DFT results

PBE gives YSbF8 [C2/c] a total magnetic moment of 0.00 μB per formula unit.
r2SCAN+rVV10 predicts that Ca2ThSn2As4 [P-3m1] has a total magnetic moment of 0.00 μB per formula unit.
r²SCAN gives NaCu3Sb5 [P6/mmm] a total magnetic moment of 0.00 μB per formula unit.
r2SCAN+D4 gives MoTe3 [Imm2] (remark: the magnetic order is undecided) a total magnetic moment of 0.00 μB per formula unit.
r²SCAN predicts that ZrNi4Ru [F-43m] has a total magnetic moment of 2.67 μB per formula unit.
PBE predicts that Co3PdSiGe [Pm] (remark: another spin order may be lower) has a total magnetic moment of 1.89 μB per formula unit.
PBE gives Ba2ScTaS6 [P2_1/c] a total magnetic moment of 0.00 μB per formula unit.
r²SCAN gives Li3TlF6 [R3] a total magnetic moment of 0.00 μB per formula unit.